The (100) surface of Ba2ReO5 in Pnma (ending in BaO2 (out of BaReO2) over O, Re (out of BaReO2) and BaO) was studied in r²SCAN, where its site-projected magnetic moment of the outermost Re atoms equals 0.08 μB.